{"formula": "In6TeO12", "sg": "R-3", "xc": "r2SCAN meta-GGA", "electronic permittivity by r2SCAN": 4.29}
{"formula": "YFe6As4 (yttrium iron arsenide)", "sg": "P-6m2", "xc": "r2SCAN meta-GGA", "calculated band gap [eV]": 0.0}
{"formula": "Nb4S6TeSe", "sg": "Pm", "xc": "r2SCAN+rVV10", "density of states within about 0.4 eV of the Fermi level [states/eV per atom]": 0.644}
{"formula": "Sc2In4O9 (scandium indium oxide)", "sg": "P-3c1", "case": "native O interstitial, at the allowed chemical potentials that minimize its formation energy", "xc": "r2SCAN with HSE06 band edges", "formation energy with Fermi level in mid gap [eV]": 2.91}
{"formula": "Hf-Zr-Pd compound HfZrPd2", "sg": "Pmc21", "xc": "r2SCAN meta-GGA", "reflectance (450 nm) [%]": 44, "reflectance (550 nm) [%]": 51, "reflectance (633 nm) [%]": 55, "reflectance (650 nm) [%]": 55}
{"formula": "GeF2 (germanium(II) fluoride)", "sg": "Pnma", "case": "(2 1 1) facet, terminated by half a plane of F over F, half a plane of Ge, half a plane of F and F, from the bulk band edges", "xc": "r2SCAN+rVV10", "surface ionization energy [eV]": 7.7}
{"formula": "monoclinic zinc diarsenide", "xc": "r2SCAN meta-GGA", "highest polar longitudinal frequency [cm-1]": 271}
{"formula": "Y-Pd-Cu-Al compound YPd4CuAl2", "sg": "R-3m", "xc": "r2SCAN meta-GGA", "unscreened plasma energy of free electrons [eV]": 5.46, "least unscreened plasma energy over polarisations [eV]": 4.40, "lowest plasmon [eV]": 12.31, "plasmonic quality −ε1/ε2 at 633 nm": 0.93, "sunlight absorbed by an opaque piece [%]": 32, "daylight through a 10 nm film [%]": 39}
{"formula": "KAu2SbSe4", "sg": "I-42m", "xc": "r2SCAN meta-GGA", "remark": "doubtful: it relaxed to a cell whose proportions differ from the given one's by over 8%", "lowest optical phonon at the zone centre (negative if imaginary) [cm⁻¹]": -55.02}
{"formula": "CuMnBr6 (copper manganese bromide)", "sg": "C2/m", "xc": "r2SCAN+U+rVV10", "volume [Å³ per atom]": 27}
{"formula": "BaAg8S5 (barium silver sulfide)", "sg": "P21/m", "xc": "r2SCAN meta-GGA", "elastic constant (C44) [GPa]": 12.7, "elastic constant (C55) [GPa]": 15.2, "elastic constant (C66) [GPa]": 17.9, "elastic constant (C15) [GPa]": 0.4, "elastic constant (C25) [GPa]": -0.9, "elastic constant (C35) [GPa]": 1.9}
{"formula": "cubic Rb2KYF6", "xc": "BEEF-vdW", "median energy of the optical transitions [eV]": 15.63}
{"formula": "Ca-Pt-In-Sn compound CaPt2InSn", "sg": "P21/m", "xc": "r2SCAN meta-GGA", "resistivity times mean free path along worst axis [×10⁻¹⁶ Ω m²]": 23.8}
{"formula": "glassy Ti0.51Nb0.35Ta0.14O2.25", "xc": "r2SCAN+rVV10", "remark": "a learned potential made the glass", "Cahill-Pohl minimum thermal conductivity at 300 K [W/(m K)]": 0.99, "Cahill-Pohl minimum thermal conductivity at high temperature [W/(m K)]": 1.1, "longitudinal speed of sound [km/s]": 5.21, "transverse speed of sound [km/s]": 2.85}
{"formula": "Ti3AlN2 MAX phase", "case": "lattice fixed to that of Ti3GaN2", "xc": "DFT (PBEsol)", "resistivity from phonons at 300 K (in the basal plane) [μΩ cm]": 39.39, "resistivity from phonons at 300 K (along c) [μΩ cm]": 53.40, "electron-phonon coupling constant λ": 0.400, "electrons' mean free path at 300 K [nm]": 4.558}
{"formula": "Hf-Ni-Bi compound HfNiBi", "sg": "F-43m", "xc": "r2SCAN meta-GGA", "energy of formation [eV per atom]": -0.2}
{"formula": "La3RhPt2Sn3", "sg": "P-62m", "xc": "MS-PBEl", "density of states within about 0.2 eV of the Fermi level [states/eV per atom]": 0.357}
{"formula": "Rh-Zn-Ga-Sn compound Rh6ZnGaSn4", "sg": "P6/mmm", "xc": "HSE06 hybrid DFT", "calculated band gap [eV]": 0.0}
{"formula": "Sc(H2PO4)3 (scandium dihydrogen phosphate)", "sg": "R3c", "xc": "r2SCAN meta-GGA", "field gradient Vzz (Sc) [×10²¹ V/m²]": 0.55, "field gradient's asymmetry (Sc)": 0.00, "quadrupole coupling size (Sc) [MHz]": 2.91, "highest NQR line (Sc) [MHz]": 0.624, "field gradient Vzz (P) [×10²¹ V/m²]": -4.77, "field gradient's asymmetry (P)": 0.61}
{"formula": "Si3N4(10-10) [P31c]/Rb2O(110) [Fm-3m] junction", "xc": "r2SCAN+rVV10 with HSE06 band edges", "valence offset (film less substrate) [eV]": -0.474, "conduction offset (film less substrate) [eV]": 2.92}
{"formula": "InGa3SbAs3", "sg": "Pm", "xc": "r2SCAN meta-GGA", "volume [Å³ per atom]": 26}
{"formula": "a-B0.5Zr0.5O1.07N0.46 on top of 4H-SiC", "xc": "r2SCAN meta-GGA", "remark": "a learned potential made the glass", "insulator density [g/cm³]": 3.903, "insulator's optical permittivity": 4.044}
{"formula": "Al-Ru-Pd-In compound AlRuPdIn", "sg": "F-43m", "xc": "HISS+SOC", "density of states within about 0.2 eV of the Fermi level [states/eV per atom]": 0.292, "mean Fermi velocity [10⁵ m/s]": 6.046}
{"formula": "Cs2N2Te", "sg": "R-3m", "xc": "r2SCAN with spin–orbit coupling", "valence spin splitting [meV]": 0.00, "valence spin splitting coefficient α [eV Å]": 0.00, "conduction spin splitting [meV]": 0.00, "conduction spin splitting coefficient α [eV Å]": 0.00}